r2SCAN gives HoCo2In (Pmma) a net magnetic moment excluding 4f moments of 0.00 μB per formula unit.
r2SCAN+U gives PmMnO3 (Pnma) a net magnetic moment excluding 4f moments of 4 μB per formula unit and a magnetization μ₀M without 4f moments of 0.78 T.
r2SCAN+U predicts that cubic Er3Fe5O12 (erbium iron oxide) (#230) has a net magnetic moment excluding 4f moments of 5 μB per formula unit and a magnetization μ₀M without 4f moments of 0.25 T.
r2SCAN predicts that tetragonal Dy2Fe3Si5 (dysprosium iron silicide) (#128) has a net magnetic moment excluding 4f moments of 0.00 μB per formula unit.